According to the study of adsorption in HSE06+D4 (starting from r2SCAN's structures), the (02-21) surface of ZrTi6Sn4 (space group R-3m) has an adsorption energy ΔE_H calculated with HSE06+D4 of -1.42 eV.